At the r²SCAN+D4 level, rhombohedral Ag2SeCl6 (space group R-3) shows a cell volume V (hexagonal axes) of 637.2 Å³ and a number of formula units Z of 3.

At the SCAN level, CuPt-type Ga2AsSb shows a cell volume V (hexagonal axes) of 307.5 Å³ and a number of formula units Z of 3.

At the DFT (PBE) level, cubic La2ScMg (space group Fm-3m) shows a cell volume V (16 atoms) of 495.2 Å³.

At the DFT (PBE) level, trigonal Sn2Ge5Si (space group P3m1) shows a cell volume V of 211.4 Å³, a number of formula units Z of 1 and a volume per atom of 26.42 Å³.

According to r²SCAN+rVV10, ullmannite-type PdSbS has a cell volume V of 239.9 Å³, a number of formula units Z of 4 and a volume per atom of 19.99 Å³.

At the PET-MAD-S 1.6 (machine-learned potential) level, tetragonal MgCdSeS (space group I4_1md) shows a cell volume V of 326.9 Å³ and a number of atoms in the cell of 16.

At the MACE-MPA-0 (machine-learned potential) level, HgZn2Te3 (space group Cc) shows a cell volume V of 769.1 Å³ and a number of formula units Z of 4.

According to DFT (r2SCAN), Mg2Cd2S3Se (space group Cm) has a cell volume V of 398.0 Å³, a number of formula units Z of 2 and a volume per atom of 24.87 Å³.

At the vdW-DF-cx level, orthorhombic TaTe5 (space group Cmcm) shows a cell volume V of 714.5 Å³ and a number of formula units Z of 4.

At the DFT (LDA) level, tetragonal ScMnPt2 (space group P4/mmm) shows a cell volume V of 59.56 Å³ and a number of atoms in the cell of 4.

According to r²SCAN+rVV10, rhombohedral Rb3Tl3CaBr8 (space group R-3m) has a cell volume V (hexagonal axes, Z = 3) of 1785 Å³.

At the PET-OMat-S+D3(BJ) (machine-learned potential) level, monoclinic Rb2BaThTe4 (space group P2/m) shows a cell volume V (8 atoms) of 333.9 Å³.

According to DFT (LDA), Zr4ZnGa (space group I422) has a cell volume V (12 atoms) of 227.3 Å³.

At the HISS level, cubic Sn3TaC (space group Pm-3m) shows a cell volume V of 96.37 Å³ and a number of formula units Z of 1.

At the PET-MAD-S 1.6 (machine-learned potential) level, orthorhombic Sr2IrRhZn4 (space group Amm2) shows a cell volume V of 338.1 Å³ and a number of formula units Z of 2.

At the DFT (r2SCAN) level, cubic SrAl2Y (space group Fm-3m) shows a cell volume V (Z = 4) of 425.2 Å³.

At the DFT (r2SCAN) level, rhombohedral ordered ScTe0.5Se0.5 (space group R3m) shows a cell volume V (hexagonal axes, 12 atoms) of 272.0 Å³ and a volume per atom of 22.67 Å³.

At the DFT (r2SCAN) level, cubic PdAsN (space group P2_13) shows a cell volume V of 161.5 Å³ and a number of formula units Z of 4.

According to rev-vdW-DF2, orthorhombic ScOI (space group Pmmn) has a cell volume V (6 atoms) of 138.2 Å³.

According to r²SCAN+D3, rhombohedral Na2SrGeS4 (space group R3c) has a cell volume V (hexagonal axes, Z = 18) of 3277 Å³.

At the DFT (PBEsol) level, monoclinic CoVO(PO4) (space group C2/c) shows a cell volume V of 342.1 Å³ and a number of atoms in the cell of 32.

According to DFT (r2SCAN), rhombohedral Ba2AuGa (space group R3m) has a cell volume V (hexagonal axes) of 497.0 Å³, a number of atoms in the cell of 12 and a volume per atom of 41.42 Å³.

According to DFT (r2SCAN), tetragonal Ir5PtBe4 (space group P4/mmm) has a cell volume V of 115.5 Å³ and a number of formula units Z of 1.

At the r²SCANh level, triclinic Bi8InIr7O32 (space group P1) shows a cell volume V (48 atoms) of 612.0 Å³.

At the MACE-MPA-0 (machine-learned potential) level, L12 NbRh3 shows a cell volume V of 59.82 Å³ and a number of formula units Z of 1.

According to DFT (PBE), tetragonal ScSnSe2I (space group I-4m2) has a cell volume V (Z = 2) of 340.6 Å³.

According to DFT (r2SCAN), cubic Ca3NF3 (space group Pm-3m) has a cell volume V (7 atoms) of 110.0 Å³.

At the MACE-MPA-0 (machine-learned potential) level, tetragonal NdRh2Si2 (space group I4/mmm) shows a cell volume V of 172.8 Å³ and a number of formula units Z of 2.

According to DFT (r2SCAN), monoclinic LaRh3As2 (space group C2/m) has a cell volume V of 631.4 Å³ and a number of formula units Z of 6.

According to SevenNet-l3i5 (machine-learned potential), orthorhombic Mn4Pt2ZnCu (space group C222) has a cell volume V of 224.6 Å³ and a number of atoms in the cell of 16.

According to DFT (PBEsol), monoclinic CSi3O8 (space group C2) has a cell volume V (Z = 2) of 282.0 Å³.

According to rVV10, ZrTi3S8 (space group R-3m) has a cell volume V (hexagonal axes) of 760.0 Å³ and a number of formula units Z of 3.